Simulation summary

formula & symmetry & functional & C_v(50 K) [J/(mol K)] & C_v(100 K) [J/(mol K)] & C_v(200 K) [J/(mol K)] & C_v(298 K) [J/(mol K)] & C_v(600 K) [J/(mol K)] & C_v(1000 K) [J/(mol K)] \\
\hline
Ca3Si9B36C & R3m & r²SCAN & 20 & 118 & 392 & 642 & 1009 & 1137 \\
C6H6N4S2 & P21/c & r2SCAN+rVV10 & 43 & 81 & 144 & 198 & 302 & 364 \\
La2WO6 & P212121 & r²SCAN & 37.8 & 84.6 & 145.8 & 177.3 & 209.7 & 218.7 \\
SnZnAsP & R3m & r²SCAN & 30.4 & 59.2 & 84.4 & 92.0 & 97.6 & 99.2 \\
BiIn2IrO8 & Cmmm & r²SCAN & 40 & 101 & 184 & 230 & 278 & 292 \\
Pb2OF2 & P42/nmc & r²SCAN & 44.5 & 78.5 & 105.5 & 114.5 & 122.0 & 123.5 \\
Sc2TeO6 & P321 & r²SCAN & 15.3 & 54.9 & 124.2 & 163.8 & 205.2 & 216.9 \\
Sr4OI6 & P63mc & r2SCAN+rVV10 & 157 & 222 & 256 & 265 & 272 & 274 \\
Pd4TiZr2Sb4 & I-42m & r²SCAN & 84 & 185 & 246 & 261 & 271 & 273 \\
Cu2Ba2O3 & C2/m & r²SCAN & 57.4 & 102.9 & 137.2 & 151.9 & 167.3 & 171.5 \\
TcO2 & P21/c & r²SCAN & 4.2 & 17.4 & 40.5 & 54.0 & 68.1 & 72.3 \\
MoK2S4 & Pnma & r2SCAN+rVV10 & 67.9 & 112.0 & 144.9 & 158.2 & 170.1 & 172.9 \\
Ba2Cu2AlF12 & P-1 & r²SCAN & 73 & 178 & 304 & 359 & 405 & 416 \\
PtCuAg2O4 & P2/m & r²SCAN & 48.0 & 84.8 & 131.2 & 158.4 & 186.4 & 194.4 \\
In3Ca9O2 & C2/m & r²SCAN & 116 & 228 & 307 & 328 & 343 & 347 \\
CuNi3 & P4/mmm & r²SCAN & 14.4 & 51.6 & 82.8 & 91.6 & 97.6 & 99.2 \\
In5CuS8 & C2 & r²SCAN & 109 & 199 & 290 & 319 & 342 & 346 \\
KFeS2 & C2/c & r²SCAN & 32.8 & 59.2 & 83.2 & 91.2 & 97.6 & 98.8 \\
CdSb2O6 & P-31m & r²SCAN & 28.8 & 67.5 & 127.8 & 165.6 & 206.1 & 217.8 \\
GaMn & R-3m & r²SCAN & 13.6 & 31.8 & 44.0 & 47.0 & 49.2 & 49.6 \\
ZnSrOS & P63mc & r²SCAN & 23.6 & 51.2 & 78.0 & 88.0 & 96.4 & 98.4 \\
Hf2TiC3 & P-3m1 & r²SCAN & 13.8 & 42.6 & 84.6 & 110.4 & 137.4 & 145.2 \\
Sc2Ba2O5 & Pbam & r²SCAN & 36.9 & 90.0 & 156.6 & 186.3 & 213.3 & 220.5 \\
ZnCu2Sr2O2S2 & I4/mmm & r²SCAN & 65.7 & 131.4 & 185.4 & 204.3 & 218.7 & 222.3 \\
CsHIF7 & P-1 & r²SCAN & 77 & 123 & 173 & 197 & 226 & 238 \\
Ba8Te4Se3S & R-3m & r2SCAN+rVV10 & 230 & 341 & 382 & 392 & 397 & 398 \\
ZnPd2PtO6 & Cmmm & r²SCAN & 28 & 72 & 142 & 184 & 229 & 242 \\
In3Gd5O & I4/mcm & r²SCAN & 116.1 & 174.6 & 206.1 & 215.1 & 222.3 & 223.2 \\
Na4P2S6 & C2/m & r²SCAN & 71 & 160 & 233 & 263 & 288 & 295 \\
Sn3MgCa2Te6 & C2/m & r2SCAN+rVV10 & 167 & 248 & 284 & 293 & 298 & 299 \\
SnN2S2 & C2/m & r2SCAN+rVV10 & 44.0 & 75.0 & 101.0 & 108.5 & 115.5 & 119.0 \\
Ga5Co4Mn & P4/mmm & r²SCAN & 46 & 141 & 213 & 232 & 245 & 248 \\